At the DFT-PBEsol level, neutral V_Al (6-fold site) in rhombohedral Ag2Al7La3 in R-3m, no. 166 (relative to the pure elements, supercell of 48 atoms) shows a formation energy of 2.16 eV. At the DFT-r2SCAN level, neutral V_La in tetragonal La2MoO6 in I41/acd, no. 142 (La-rich) shows a formation energy of 13.07 eV. At the DFT-PBEsol level, neutral V_O in trigonal CoO6RuSr in P312, no. 149 (relative to the pure elements, supercell of 27 atoms) (remark: doubtful) shows a formation energy of 2.12 eV. According to DFT-PBEsol, a neutral Li interstitial in SnSi2N4 in Cc (28-atom cell, from the pure elements) has a formation energy of 1.29 eV. At the BEEF-vdW level, neutral N_i in hexagonal GaNi2V in P63/mmc, no. 194 (relative to the pure elements, supercell of 32 atoms) (remark: doubtful: it includes the strain energy of another functional's geometry) shows a formation energy of 0.05 eV. According to DFT-r2SCAN, neutral Zr_Pt (next to 4 Pt, 7 Zn and 1 Zr) in monoclinic Pt6Zn5Zr in C2/m, no. 12 (relative to the pure elements, supercell of 36 atoms) has a formation energy of 1.02 eV. At the DFT-r2SCAN level, neutral V_Si in tetragonal Ba3Si4 in P42/mnm, no. 136 (under Si-rich conditions, 8i site with fractional coordinates 0.1, 0.7, 0) shows a formation energy of 1.00 eV. According to DFT-r2SCAN, a neutral Zr vacancy in ZrSc3N4 in Pm-3m (32-atom cell, from the pure elements) has a formation energy of 5.42 eV. At the DFT-r2SCAN level, neutral V_Cd in orthorhombic As2Ca2Cd in Cmc21, no. 36 (Cd-rich) shows a formation energy of 2.23 eV. According to DFT-r2SCAN, a neutral Se-on-Te antisite (site 1 of 3) in Pb4SeTe3 in Pm (32-atom cell, from the pure elements) has a formation energy of -0.23 eV. At the DFT-PBEsol level, a neutral Ca vacancy (site 1 of 2) in Ca2SnBiO6 in R3 (30-atom cell, from the pure elements) shows a formation energy of 7.02 eV. At the DFT-r2SCAN level, neutral V_Pt (5-fold site) in tetragonal Al4AuLa2Pt3 in P-4m2, no. 115 (relative to the pure elements, supercell of 40 atoms) shows a formation energy of 3.40 eV.